Within r2SCAN, CoHf$_{6}$Ge$_{2}$ (P$\bar{6}$2m) is found to have a permittivity at 633 nm (ε1) of 0.21 and a permittivity at 633 nm (ε2) of 21.
Within r2SCAN, ZrTi7N4 (Amm2) (+0.8% uniaxial strain along [100]) is found to have a longest distance from N to its first shell of neighbours of 2.212 Å and a mean transverse strain of -0.175 %.
pentamolybdenum trisilicide (110) grown on cadmium tin arsenide (110) was studied in r2SCAN+rVV10, where its shortest distance across equals 2.50 Å and its interface dipole equals 0.08 eV.
La$_{2}$B$_{3}$C$_{2}$ (P2/m) was studied in r2SCAN, where its wavelength (dip in reflectance) equals 650 nm and its reflectance (dip in reflectance) equals 42 %.
the (010) HgNaPO$_{4}$ surface (Cmcm) (terminated by a half-occupied layer of O, with Hg beneath) was studied in r2SCAN, where its outer atoms move out from slab middle (O) equals -0.03 Å.
Within r2SCAN-L, PbTl$_{4}$Te$_{3}$ (I4/mcm) is found to have an energy of formation of -0.42 eV/atom.
Cr$_{2}$Na$_{3}$SbTe$_{6}$ (C2/m) was studied in r2SCAN+rVV10 shifted to the HSE06 gap, where its refractive index at long wavelengths equals 3.57, its electronic permittivity equals 12.7, its refractive index at 589 nm equals 4.06, its birefringence at long wavelengths equals 0.616, its birefringence at 589 nm equals 0.690 and its onset of direct absorption at 1 per μm equals 0.69 eV.
the (310) AlMnBaF$_{7}$ surface (C2/c) was studied in r2SCAN+U, where its surface ionization energy equals 6.71 eV.
CaSeO3 (Pnma) (at 600 K) was studied in r2SCAN, where its lattice thermal conductivity (a) equals 2.4 W/(m K), its lattice thermal conductivity (b) equals 2.8 W/(m K) and its lattice thermal conductivity (c) equals 2.6 W/(m K).
Within r2SCAN, a Sn substitutional on In (site 2 of 3) in In$_{3}$BiSe$_{6}$ (P2$_{1}$/m) (1 in 12) (remark: doubtful) is found to have a net spin moment of the cell of 0.333 μB and a largest spin moment on one atom of 0.064 μB.
Within r2SCAN+U, Ba$_2$LuFeO$_6$ (Fm$\bar{3}$m) (at 600 K) is found to have a lattice thermal conductivity of 3.6 W/(m K), an isotopically pure lattice thermal conductivity of 3.6 W/(m K), a lattice thermal conductivity in 100 nm grains of 2.7 W/(m K), a lattice thermal diffusivity of 1.2 mm²/s, an isochoric heat capacity of 2.92 MJ/(m³ K) and a heat capacity weighted anharmonic linewidth percent of frequency of 3.9.
Within HSE06, ScFeRhSi2 (I-4m2) is found to have a theoretical band gap of 0.00 eV.